With r2SCAN, against HSE06's band edges, we obtain for interstitial Cu in Ca2TiGeO6 in P21/c an energy separation between the deepest defect level and the nearest band edge of 2.15 eV.

Calculations on the point defect Mg(In) in zinc-blende indium(III) arsenide in F-43m with a hydrogen-like model (on r2SCAN+rVV10's band mass) (remark: a hydrogen-like estimate) yield an energy separation between the deepest defect level and the nearest band edge of 0.02 eV and an E_A − E_V for Mg of 0.02 eV.